Computed values

| formula | space group | case | functional | static dielectric constant | experiment |
|---|---|---|---|---|---|
| potassium neodymium niobium oxide (KNd2NbO6) | No. 12 | - | DFT-r2SCAN | 14 | - |
| AlInO2 | I4mm | +2% uniaxial strain along [110] | r²SCAN+D4 | 9 | - |
| TeOF2 | No. 4 | - | r²SCAN and r²SCAN+rVV10 | 12 | - |
| LiNaH4O2BrI | No. 6 | at 2 GPa | DFT-PBEsol | 7 | - |
| AlSb | F-43m | - | HSEsol | 11 | static permittivity = 11 (zincblende) |
| CuSe2O5 | No. 15 | - | r²SCAN+rVV10 and HSE06 | 8 | - |
| Ba4AsCl5 | No. 71 | - | r²SCAN+D3(BJ)-ATM | 9 | - |
| ordered Sc0.5Al0.5N | No. 26 | - | DFT-r2SCAN | 12 | - |
| Na6Ni3MnSb2O12 | P2 | - | r²SCAN+U, with HSE06's ε∞ | 9 | - |
| schafarzikite-type MnSb2O4 | - | - | r²SCAN+U and HSE06 | 10 | - |
| calcium yttrium molybdenum oxide (CaY2MoO6) | No. 1 | - | r²SCAN+U and HSE06 | 14 | - |
| Li2FeBr4 | Cmmm | - | r²SCAN+U and HSE06 | 10 | - |
| barium magnesium sulfide (Ba2MgS3) | No. 62 | - | r²SCAN and r²SCAN+rVV10 | 11 | - |
| TiGe3C4 | R3m | - | DFT-PBEsol | 16 | - |
| NaHClF | No. 31 | - | DFT-PBEsol | 6 | - |
| AlCaSiN3 | No. 4 | - | DFT-r2SCAN | 11 | - |
| Ba2MnTeSe2 | Pnma | - | r²SCAN+rVV10 and PBEsol+U | 12 | - |
| barium zirconium vanadium oxide (Ba3Zr2VO9) | No. 12 | - | r²SCAN+U and HSE06 | 62 | - |